* Ba₂MgNpO₆ in Fm3̄m, no. 225, 237Np nuclear gamma resonance (NGR) spectrum: r²SCAN neptunium isomer shift referenced to NpAl₂ -64 mm/s
* N₆NpU₂ in C2/m, no. 12, 237Np nuclear gamma resonance (NGR) spectrum: r²SCAN neptunium isomer shift referenced to NpAl₂ -40 mm/s